We ran r2SCAN+U on CuPdO2 [I4122, #98] and found that its density is 7.22 g/cm³.

When CrPd4Pt [Pmmm, #47] is calculated with r²SCAN, the density is 12.6 g/cm³.

When In5S6 [P-3m1, #164] is calculated with r²SCAN, the density is 4.70 g/cm³, the energy above competing phases is 38 meV/atom, the cohesive energy is 3.39 eV/atom and the states at Fermi level is 0.09 per eV per atom.

We ran r²SCAN on amorphous Fe0.69Cr0.21Nb0.1 (remark: a learned potential made the glass) and found that its density is 7.584 g/cm³, its mean coordination is 12.72, its mean bond length is 2.659 Å and its formation energy is 0.246 eV/atom.

We ran r²SCAN on Ti4C [R-3m, #166] and found that its density is 4.48 g/cm³.

When InGaW6Te6 [P-6, #174] is calculated with r²SCAN, the density is 9.40 g/cm³, the energy above competing phases is 131 meV/atom and the cohesive energy is 4.82 eV/atom.

When KSc3In2Se6 [Cmcm] is calculated with r²SCAN, the density is 4.73 g/cm³, the energy above competing phases is 25 meV/atom and the cohesive energy is 4.28 eV/atom.

When AgCu2PO4 [P-1, #2] is calculated with r2SCAN+rVV10, the density is 5.78 g/cm³, the energy above competing phases is 127 meV/atom, the cohesive energy is 4.56 eV/atom and the states at Fermi level is 0.07 per eV per atom.